Simulation summary

## Fe4Pt3Ag2 (space group C2/m)
EAM (force field) results
volume of the unit cell: 243.5 Å³
number of formula units Z: 2

## monoclinic Sc-Cu-Au-Ga compound Sc₄Cu₃AuGa₄ (space group Pm)
DFT (PBEsol) results
volume of the unit cell: 197.6 Å³
number of atoms in the cell: 12

## trigonal sodium tin carbide (NaSnC₆) (space group P-3m1)
r²SCAN+rVV10 results
volume of the unit cell: 222.1 Å³
number of atoms in the cell: 16

## SC16 GaAs (space group Pa-3)
PET-MAD-S 1.6 (machine-learned potential) results
volume of the unit cell (16 atoms): 338.2 Å³

## MgSiO3 (space group Pbcn)
r2SCAN meta-GGA results
volume of the unit cell: 429.6 Å³
number of atoms in the cell: 40
volume per atom: 10.74 Å³

## Ta3NbN4O4 (space group Cm)
MACE-MPA-0 (machine-learned potential) results
volume of the unit cell: 334.1 Å³
number of atoms in the cell: 24

## SiGe2Sb4 (space group P21/m)
PET-MAD-S 1.6 (machine-learned potential) results
volume of the unit cell (14 atoms): 467.8 Å³

## orthorhombic barium palladium antimonide (BaPd₅Sb₃) (space group Cmcm)
r2SCAN meta-GGA results
volume of the unit cell: 781.6 Å³
number of atoms in the cell: 36